CaTi(SO<sub>4</sub>)<sub>3</sub> (R3c, No. 161), n-type carriers by HSE06+SOC (remark: The electrons are so heavy that they may hop rather than move in bands, which the calculation assumes) → thermoelectric power (TEP) at 300 K with doping of 1e+18 per cubic centimetre -745 uV/K, thermoelectric power (TEP) at 300 K with doping of 1e+19 per cubic centimetre -547 uV/K, thermoelectric power (TEP) at 300 K with doping of 1e+20 per cubic centimetre -348 uV/K, thermoelectric power (TEP) at 300 K with doping of 1e+21 per cubic centimetre -144 uV/K
La<sub>3</sub>AsS<sub>6</sub> (Cmc2<sub>1</sub>, No. 36), n-type carriers by r2SCAN+SOC → thermoelectric power (TEP) at 300 K with doping of 1e+18 per cubic centimetre -634 uV/K, thermoelectric power (TEP) at 300 K with doping of 1e+19 per cubic centimetre -436 uV/K, thermoelectric power (TEP) at 300 K with doping of 1e+20 per cubic centimetre -243 uV/K, thermoelectric power (TEP) at 300 K with doping of 1e+21 per cubic centimetre -71 uV/K
8H-zinc(II) sulfide, n-type carriers by r2SCAN+SOC → thermoelectric power (TEP) at 300 K with doping of 1e+18 per cubic centimetre -282 uV/K
nitratine (sodium nitrate), n-type carriers by HSE06+SOC → thermoelectric power (TEP) at 300 K with doping of 1e+18 per cubic centimetre -623 uV/K, thermoelectric power (TEP) at 300 K with doping of 1e+19 per cubic centimetre -425 uV/K, thermoelectric power (TEP) at 300 K with doping of 1e+20 per cubic centimetre -232 uV/K, thermoelectric power (TEP) at 300 K with doping of 1e+21 per cubic centimetre -73 uV/K
ordered GeTe<sub>0.8</sub>Se<sub>0.2</sub> (I4/mmm, No. 139), n-type carriers by HSE06+SOC → thermoelectric power (TEP) at 300 K with doping of 1e+18 per cubic centimetre -420 uV/K, thermoelectric power (TEP) at 300 K with doping of 1e+19 per cubic centimetre -248 uV/K, thermoelectric power (TEP) at 300 K with doping of 1e+20 per cubic centimetre -120 uV/K, thermoelectric power (TEP) at 300 K with doping of 1e+21 per cubic centimetre -56 uV/K
Y<sub>2</sub>GeNbN<sub>5</sub> (Cmc2<sub>1</sub>, No. 36), n-type carriers by HSE06+SOC → thermoelectric power (TEP) at 300 K with doping of 1e+18 per cubic centimetre -419 uV/K, thermoelectric power (TEP) at 300 K with doping of 1e+19 per cubic centimetre -228 uV/K, thermoelectric power (TEP) at 300 K with doping of 1e+20 per cubic centimetre -79 uV/K, thermoelectric power (TEP) at 300 K with doping of 1e+21 per cubic centimetre -17 uV/K
BaY<sub>6</sub>Si<sub>3</sub>B<sub>6</sub>O<sub>24</sub>F<sub>2</sub> (P3m1, No. 156), n-type carriers by r2SCAN+SOC → thermoelectric power (TEP) at 300 K with doping of 1e+18 per cubic centimetre -494 uV/K, thermoelectric power (TEP) at 300 K with doping of 1e+19 per cubic centimetre -299 uV/K, thermoelectric power (TEP) at 300 K with doping of 1e+20 per cubic centimetre -127 uV/K, thermoelectric power (TEP) at 300 K with doping of 1e+21 per cubic centimetre -27 uV/K
MgCd3Se4 (P-43m), electrons by HSE06+SOC → thermoelectric power (TEP) at 300 K with doping of 1e+18 per cubic centimetre -248 uV/K, thermoelectric power (TEP) at 300 K with doping of 1e+19 per cubic centimetre -90 uV/K, thermoelectric power (TEP) at 300 K with doping of 1e+20 per cubic centimetre -24 uV/K
Zn2GeS4 (I-42m), electrons by HSE06+SOC → thermoelectric power (TEP) at 300 K with doping of 1e+18 per cubic centimetre -348 uV/K, thermoelectric power (TEP) at 300 K with doping of 1e+19 per cubic centimetre -170 uV/K, thermoelectric power (TEP) at 300 K with doping of 1e+20 per cubic centimetre -100 uV/K, thermoelectric power (TEP) at 300 K with doping of 1e+21 per cubic centimetre -57 uV/K
Rb2GeSi3O9 (P63/m), holes by HSE06+SOC → thermoelectric power (TEP) at 300 K with doping of 1e+18 per cubic centimetre 695 uV/K, thermoelectric power (TEP) at 300 K with doping of 1e+19 per cubic centimetre 497 uV/K, thermoelectric power (TEP) at 300 K with doping of 1e+20 per cubic centimetre 300 uV/K, thermoelectric power (TEP) at 300 K with doping of 1e+21 per cubic centimetre 120 uV/K
Ba<sub>5</sub>Bi<sub>2</sub>OTe (P4/mmm, No. 123), p-type carriers by r2SCAN+SOC (remark: The undoped crystal's own electrons and holes change the coefficient by 10 μV/K or more up to 10¹⁸ per cm³ at 600 K and up to 10¹⁹ at 900 K, and the second set's often at heavier doping and lower temperature too. Those values hang on the gap, and on giving electrons and holes the same relaxation time. r2SCAN usually makes a gap too narrow) → thermoelectric power (TEP) at 300 K with doping of 1e+18 per cubic centimetre 326 uV/K, thermoelectric power (TEP) at 300 K with doping of 1e+19 per cubic centimetre 148 uV/K, thermoelectric power (TEP) at 300 K with doping of 1e+20 per cubic centimetre 28 uV/K
Ba2ZnSb2 (Ibam), electrons by r2SCAN+SOC (remark: The undoped crystal's own electrons and holes change the coefficient by 10 μV/K or more up to 10¹⁹ per cm³ at 600 K and up to 10²⁰ at 900 K, and the second set's often at heavier doping and lower temperature too. Those values, of which some even have their sign reversed, hang on the gap, and on giving electrons and holes the same relaxation time. r2SCAN usually makes a gap too narrow. HSE06 gives these bands a gap of 0.58 eV) → thermoelectric power (TEP) at 300 K with doping of 1e+18 per cubic centimetre -521 uV/K, thermoelectric power (TEP) at 300 K with doping of 1e+19 per cubic centimetre -327 uV/K, thermoelectric power (TEP) at 300 K with doping of 1e+20 per cubic centimetre -154 uV/K, thermoelectric power (TEP) at 300 K with doping of 1e+21 per cubic centimetre -45 uV/K
Hf<sub>3</sub>Ir<sub>5</sub>B<sub>2</sub> (P4/mbm, No. 127), p-type carriers by HSE06+SOC → thermoelectric power (TEP) at 300 K with doping of 1e+18 per cubic centimetre 0 uV/K, thermoelectric power (TEP) at 300 K with doping of 1e+19 per cubic centimetre 0 uV/K, thermoelectric power (TEP) at 300 K with doping of 1e+20 per cubic centimetre 0 uV/K, thermoelectric power (TEP) at 300 K with doping of 1e+21 per cubic centimetre -1 uV/K
HgGeSe (C2/m), electrons by HSE06+SOC → thermoelectric power (TEP) at 300 K with doping of 1e+18 per cubic centimetre -17 uV/K, thermoelectric power (TEP) at 300 K with doping of 1e+19 per cubic centimetre -18 uV/K, thermoelectric power (TEP) at 300 K with doping of 1e+20 per cubic centimetre -19 uV/K, thermoelectric power (TEP) at 300 K with doping of 1e+21 per cubic centimetre -18 uV/K
Ca<sub>5</sub>Mo<sub>2</sub>N<sub>7</sub> (P-1, No. 2), n-type carriers by r2SCAN+SOC → thermoelectric power (TEP) at 300 K with doping of 1e+18 per cubic centimetre -624 uV/K, thermoelectric power (TEP) at 300 K with doping of 1e+19 per cubic centimetre -426 uV/K, thermoelectric power (TEP) at 300 K with doping of 1e+20 per cubic centimetre -234 uV/K, thermoelectric power (TEP) at 300 K with doping of 1e+21 per cubic centimetre -67 uV/K
Ca3V2O8 (R-3m), holes by r2SCAN+SOC → thermoelectric power (TEP) at 300 K with doping of 1e+18 per cubic centimetre 670 uV/K, thermoelectric power (TEP) at 300 K with doping of 1e+19 per cubic centimetre 473 uV/K, thermoelectric power (TEP) at 300 K with doping of 1e+20 per cubic centimetre 280 uV/K, thermoelectric power (TEP) at 300 K with doping of 1e+21 per cubic centimetre 134 uV/K
CaMg<sub>2</sub>Sb<sub>2</sub> (P-3m1, No. 164), n-type carriers by HSE06+SOC → thermoelectric power (TEP) at 300 K with doping of 1e+18 per cubic centimetre -492 uV/K, thermoelectric power (TEP) at 300 K with doping of 1e+19 per cubic centimetre -297 uV/K, thermoelectric power (TEP) at 300 K with doping of 1e+20 per cubic centimetre -124 uV/K, thermoelectric power (TEP) at 300 K with doping of 1e+21 per cubic centimetre -33 uV/K
Ba<sub>3</sub>AlSb<sub>3</sub> (Cmce, No. 64), p-type carriers by r2SCAN+SOC (remark: The undoped crystal's own electrons and holes change the coefficient by 10 μV/K or more up to 10¹⁸ per cm³ at 600 K and up to 10¹⁹ at 900 K, and the second set's often at heavier doping and lower temperature too. Those values hang on the gap, and on giving electrons and holes the same relaxation time. r2SCAN usually makes a gap too narrow. HSE06 gives these bands a gap of 0.80 eV) → thermoelectric power (TEP) at 300 K with doping of 1e+18 per cubic centimetre 492 uV/K, thermoelectric power (TEP) at 300 K with doping of 1e+19 per cubic centimetre 303 uV/K, thermoelectric power (TEP) at 300 K with doping of 1e+20 per cubic centimetre 156 uV/K, thermoelectric power (TEP) at 300 K with doping of 1e+21 per cubic centimetre 40 uV/K
DyCuOSe (P4/nmm, No. 129), n-type carriers by r2SCAN+SOC → thermoelectric power (TEP) at 300 K with doping of 1e+18 per cubic centimetre -325 uV/K, thermoelectric power (TEP) at 300 K with doping of 1e+19 per cubic centimetre -146 uV/K, thermoelectric power (TEP) at 300 K with doping of 1e+20 per cubic centimetre -42 uV/K
YAg<sub>3</sub>S<sub>3</sub> (R-3, No. 148), p-type carriers by HSE06+SOC → thermoelectric power (TEP) at 300 K with doping of 1e+18 per cubic centimetre 529 uV/K, thermoelectric power (TEP) at 300 K with doping of 1e+19 per cubic centimetre 338 uV/K, thermoelectric power (TEP) at 300 K with doping of 1e+20 per cubic centimetre 195 uV/K, thermoelectric power (TEP) at 300 K with doping of 1e+21 per cubic centimetre 70 uV/K
SrZnHf<sub>2</sub>N<sub>4</sub> (Cmcm, No. 63), n-type carriers by r2SCAN+SOC (remark: The undoped crystal's own electrons and holes change the coefficient by 10 μV/K or more up to 10¹⁸ per cm³ at 900 K, and the second set's often at heavier doping and lower temperature too. Those values hang on the gap, and on giving electrons and holes the same relaxation time. r2SCAN usually makes a gap too narrow. HSE06 gives these bands a gap of 1.57 eV) → thermoelectric power (TEP) at 300 K with doping of 1e+18 per cubic centimetre -447 uV/K, thermoelectric power (TEP) at 300 K with doping of 1e+19 per cubic centimetre -253 uV/K, thermoelectric power (TEP) at 300 K with doping of 1e+20 per cubic centimetre -92 uV/K, thermoelectric power (TEP) at 300 K with doping of 1e+21 per cubic centimetre -25 uV/K
BaBiO<sub>2</sub>I (Cmcm, No. 63), p-type carriers by r2SCAN+SOC → thermoelectric power (TEP) at 300 K with doping of 1e+18 per cubic centimetre 659 uV/K, thermoelectric power (TEP) at 300 K with doping of 1e+19 per cubic centimetre 461 uV/K, thermoelectric power (TEP) at 300 K with doping of 1e+20 per cubic centimetre 263 uV/K, thermoelectric power (TEP) at 300 K with doping of 1e+21 per cubic centimetre 72 uV/K
Li<sub>4</sub>Ba<sub>3</sub>Sb<sub>4</sub> (Immm, No. 71), n-type carriers by r2SCAN+SOC (remark: The undoped crystal's own electrons and holes change the coefficient by 10 μV/K or more up to 10²⁰ per cm³ at 300 K, up to 10²⁰ at 600 K and up to 10²⁰ at 900 K, and the second set's often at heavier doping and lower temperature too. Those values, of which some even have their sign reversed, hang on the overlap, and on giving electrons and holes the same relaxation time. r2SCAN can close a real gap. HSE06 gives these bands a gap of 0.02 eV) → thermoelectric power (TEP) at 300 K with doping of 1e+18 per cubic centimetre 2 uV/K, thermoelectric power (TEP) at 300 K with doping of 1e+19 per cubic centimetre -2 uV/K, thermoelectric power (TEP) at 300 K with doping of 1e+20 per cubic centimetre -31 uV/K, thermoelectric power (TEP) at 300 K with doping of 1e+21 per cubic centimetre -11 uV/K
Ca<sub>3</sub>SeO<sub>6</sub> (R-3, No. 148), n-type carriers by r2SCAN+SOC → thermoelectric power (TEP) at 300 K with doping of 1e+18 per cubic centimetre -462 uV/K, thermoelectric power (TEP) at 300 K with doping of 1e+19 per cubic centimetre -268 uV/K, thermoelectric power (TEP) at 300 K with doping of 1e+20 per cubic centimetre -104 uV/K, thermoelectric power (TEP) at 300 K with doping of 1e+21 per cubic centimetre -28 uV/K